Simulation summary

At the r²SCAN+rVV10 level, glassy Li20O60Ta20 (remark: a learned potential made the glass) shows a S_vib at T = 300 K of 2.32 k_B per atom and a zero-point energy per atom of 71.8 meV/atom.